Simulation summary

Formula; Symmetry; Case; Functional; Frequency below which heat is carried (50%) [cm-1]; Frequency below which heat is carried (90%) [cm-1]
IrIn₃; Pnma; at T = 300 K; r²SCAN; 36; 96
Y3InO6; R-3; at 300 K; r²SCAN; 61; 155
BaMgSbF; P4/nmm; at T = 600 K; r2SCAN+rVV10; 48; 117
Sc6SeO12; R-3; at 300 K; r²SCAN; 92; 244
InGaS₂; I4/mcm; at T = 300 K; r²SCAN; 77; 180
DyBi₂O₄Cl; P4/mmm; at T = 600 K; r²SCAN; 60; 328
TeO₃ (tellurium(VI) oxide); Pnna; at T = 600 K; r²SCAN; 57; 162
monoclinic aluminum orthoniobate; -; at T = 600 K; r²SCAN; 86; 306